Computed values

## TaZr<sub>3</sub>C<sub>4</sub> (Pm-3m)
DFT (r2SCAN) results
shear elastic modulus: 197 GPa
Young's modulus: 470 GPa
Poisson's ratio: 0.20
density: 8.35 g cm⁻³
bulk modulus: 257 GPa
universal anisotropic index: 0.01

## YSe3 (Cmcm)
r2SCAN+D4 results
shear elastic modulus: 30 GPa
Young's modulus: 75 GPa

## C<sub>4</sub>H<sub>10</sub>N<sub>4</sub>Si (P2<sub>1</sub>)
r2SCAN+rVV10 results
shear elastic modulus: 3.2 GPa
Young's modulus: 8.6 GPa
Poisson's ratio: 0.34
density: 1.26 g cm⁻³
bulk modulus: 9.1 GPa
universal anisotropic index: 6.7

## Ge<sub>3</sub>SiTe<sub>4</sub> (Pm-3m)
r2SCAN+rVV10 results
shear elastic modulus: 49.5 GPa
Young's modulus: 115 GPa